V6Rh5Ir (space group C2/m, No. 12) by DFT (r2SCAN) => d(log moment)/d(log volume) 5.70, bulk modulus B 238 GPa
GdPdSb (space group P63mc) by DFT (r2SCAN) => d(log moment)/d(log volume) -0.01, bulk modulus B 89.5 GPa
SrNi2O4 (space group P2_1/m, No. 11) by r2SCAN+U => d(log moment)/d(log volume) 0.85, bulk modulus B 129 GPa
YbPd2Al3 (space group P6/mmm, No. 191) by DFT (r2SCAN) => d(log moment)/d(log volume) -1.05, bulk modulus B 112 GPa
Nb6MnFe (space group I4/mmm, No. 139) by DFT (r2SCAN) => d(log moment)/d(log volume) 2.66, bulk modulus B 142 GPa
MgFeRh14 (space group P4/mmm, No. 123) by DFT (r2SCAN) => d(log moment)/d(log volume) 0.74, bulk modulus B 246 GPa
Ba4Ir3O10 (space group Cmce) by DFT (r2SCAN) => d(log moment)/d(log volume) 0.17, bulk modulus B 108 GPa
Fe2Pt5 (space group C2/c, No. 15) by DFT (r2SCAN) => d(log moment)/d(log volume) 0.21, bulk modulus B 230 GPa